Calculated properties

Formula & Functional & Maximum n-type power factor (direction-averaged, from a model fitted to full matrix elements) [μW/(cm K²)] \\
\hline
chalcopyrite CdSiAs₂ & a model fitted to full electron-phonon transport (PBEsol, on bands fitted to HSE06's) & 18 \\